Computed values

DFT (r2SCAN) gives CoPd4Cu (P4/mmm) a magnetisation of 0.41 T and a spin polarisation at Fermi level of -54 %.

DFT (r2SCAN) predicts that Li₂LaPuF₈ (I4̄, #82) has a magnetisation of 0.36 T.

DFT (r2SCAN) predicts that LaCo3Zn2 (P6/mmm) has a magnetisation of 0.52 T and a spin polarisation at Fermi level of 3 %.

DFT (r2SCAN) gives TiCo6Al (P4/mmm) a magnetisation of 0.92 T and a spin polarisation at Fermi level of -59 %.

r²SCAN+U gives Y₂CoO₅ (Pnma, #62) a magnetisation of 0.33 T and a spin polarisation at Fermi level of 100 %.

DFT (r2SCAN) predicts that CePd5Ge3 (Pnma) has a magnetisation of 0.079 T and a spin polarisation at Fermi level of 10 %.

DFT (r2SCAN) gives La₃Ni₇Rh₂ (R3̄m, #166) a magnetisation of 0.14 T and a spin polarisation at Fermi level of -41 %.

r²SCAN+U gives NiVO₄ (Cm, #8) a magnetisation of 0.20 T.